First-principles data

| Formula | Symmetry | Case | Method | Remark | Result |
|---|---|---|---|---|---|
| YGeF7 | #14 | temp. 600 K | r²SCAN | - | median phonon MFP for thermal transport 13 nm; median group velocity v_g of the heat carriers 3.0 km/s; median phonon lifetime (heat-carrying modes) 3.9 ps |
| Nb2S3 | #11 | - | r²SCAN | - | K_0 85 GPa |
| Sc2Ni3Pt3 | #47 | - | r²SCAN | - | magnitude of the Ni spin magnetic moment with spin-orbit coupling 0.46 μ_B; total spin mag. moment incl. SO coupling 1.20 μB per formula unit |
| LaNiIrGaGe | #129 | - | LDA | - | ΔE_f -0.72 eV/atom |
| ordered Ni3Te1.5Se0.5 | #146 | lattice fixed to that of Pd6Te3Se | r²SCAN | - | softest optical mode frequency at q = 0 (negative if unstable) 66.93 cm-1 |
| a-ZrO2/Co interface | - | - | r2SCAN with HSE06 band edges | a learned potential made the glass; doubtful | Φ_Bp 3.54 eV |
| KHBr2 | #140 | - | r²SCAN | - | calculated minimum direct band gap 5.226 eV |
| Pd3Sn4 | #12 | - | r²SCAN | - | NN Pd–Sn separation 2.66 Å |
| AgRhS2 | #166 | hole carriers | r2SCAN+SOC | The undoped crystal's own electrons and holes change the coefficient by 10 μV/K or more up to 10¹⁸ per cm³ at 600 K and up to 10¹⁹ at 900 K, and the second set's often at heavier doping and lower temperature too. Those values, of which some even have their sign reversed, hang on the gap, and on giving electrons and holes the same relaxation time. r2SCAN usually makes a gap too narrow. HSE06 gives these bands a gap of 1.64 eV | maximum PF/τ at room temperature 27 ×10¹⁰ W/(m K² s); maximum PF/τ at 600 K 66 ×10¹⁰ W/(m K² s); maximum PF/τ at 900 K 91 ×10¹⁰ W/(m K² s) |
| Sb4O5F2 | #4 | - | r2SCAN+rVV10 | - | NN Sb–O separation 1.95 Å; NN Sb–F separation 2.05 Å |
| ScVCoB6 | Pbam | - | r²SCAN | - | mean atomic volume 8.2 Å³/atom |
| BiTeSe4 | #10 | - | r2SCAN+rVV10 | - | bulk modulus 36 GPa |
| SnC2N2Te2 | P-1 | - | HLE16 | - | harmonic average of the effective mass of holes over crystal directions 0.827 m_0 |
| ZnHfN2 | I-42d | +1.6% biaxial strain in the (001) plane | HSE06 | - | calculated band gap 3.29 eV |
| NaLuMo2O8 | I-4 | - | r²SCAN | - | E_above_hull 0.0 meV per atom; atomisation energy per atom 5.88 eV/atom; crystallographic density D_x 5.85 g/cm3 |
| CdxMg1−xSe (x = 0.625)–CdSe1−xTex (x = 0.1875) heterointerface on Hg0.5625Cd0.4375Se(001) | - | - | HSE06+SOC | - | ΔE_c (CdSe0.8125Te0.1875 relative to Cd0.625Mg0.375Se) -0.340 eV; ΔE_v (Cd0.625Mg0.375Se relative to CdSe0.8125Te0.1875) -0.474 eV; calculated band gap E_g of Cd0.625Mg0.375Se 2.016 eV; calculated band gap E_g of CdSe0.8125Te0.1875 1.202 eV |